Computed values

* LiUO2(BO3) [P21/c]: r²SCAN field gradient Vzz (B) 3.01 ×10²¹ V/m², field gradient's asymmetry (B) 0.16, quadrupole coupling size (B) 2.95 MHz, highest NQR line (B) 1.48 MHz
* Y4GaAl12 [Im-3m]: r²SCAN field gradient Vzz (Y) 6.19 ×10²¹ V/m², field gradient's asymmetry (Y) 0.00, field gradient Vzz (Ga) 0.00 ×10²¹ V/m²
* Cu2InGaTe4 [I-42m]: r²SCAN+rVV10 field gradient Vzz (Cu) -0.65 ×10²¹ V/m², field gradient's asymmetry (Cu) 0.00, quadrupole coupling size (Cu) 3.45 MHz, highest NQR line (Cu) 1.72 MHz, field gradient Vzz (In) 0.84 ×10²¹ V/m², field gradient's asymmetry (In) 0.00
* Ca2NiZn2P3 [P63/mmc]: r²SCAN field gradient Vzz (Ca) -0.72 ×10²¹ V/m², field gradient's asymmetry (Ca) 0.00, quadrupole coupling size (Ca) 0.715 MHz, highest NQR line (Ca) 0.153 MHz, field gradient Vzz (Zn) 2.42 ×10²¹ V/m², field gradient's asymmetry (Zn) 0.00
* RbCaInTe3 [Cmcm]: r²SCAN+rVV10 field gradient Vzz (Rb) 0.89 ×10²¹ V/m², field gradient's asymmetry (Rb) 0.58, quadrupole coupling size (Rb) 2.89 MHz, highest NQR line (Rb) 1.52 MHz, field gradient Vzz (Ca) 1.55 ×10²¹ V/m², field gradient's asymmetry (Ca) 0.13
* RbHg2InBr8 [P-1]: r²SCAN+rVV10 field gradient Vzz (Rb) -3.78 ×10²¹ V/m², field gradient's asymmetry (Rb) 0.16, quadrupole coupling size (Rb) 12.2 MHz, highest NQR line (Rb) 6.13 MHz, field gradient Vzz (In) -9.42 ×10²¹ V/m², field gradient's asymmetry (In) 0.06
* CsPaAt6 [R-3m]: r²SCAN+rVV10 field gradient Vzz (At) 30.3 ×10²¹ V/m², field gradient's asymmetry (At) 0.44
* CH3O4PZn [R-3]: r²SCAN+rVV10 field gradient Vzz (P) -2.34 ×10²¹ V/m², field gradient's asymmetry (P) 0.73